Calculated properties

| Crystal | System | Method | DOS within ~0.2 eV of EF [states/eV per atom] | Average vF [10⁵ m/s] | Orientationally averaged unscreened plasma frequency [eV] | Bare in-plane plasma frequency ωp,ab [eV] | c-axis unscreened plasma energy [eV] | ρ × λ (directional average) [10⁻¹⁶ Ω m²] | expt. |
|---|---|---|---|---|---|---|---|---|---|
| Pd | (001) plane strained biaxially by +1.5% | LDA | 2.125 | 2.987 | 7.502 | 7.510 | 7.486 | 4.045 | unstrained Pd (Fm-3m): plasma energy 6.5 eV (crystalline, Drude fit), plasma energy 5.5 eV, plasma energy 6.5 eV (crystalline, Drude range up to 0.16 eV, damping 0.16 eV, optical) |